First-principles data

HSE06 predicts that monoclinic AgCu₃Ba₂O₄ (C2/m) has a median energy of optical transitions of 6.722 eV.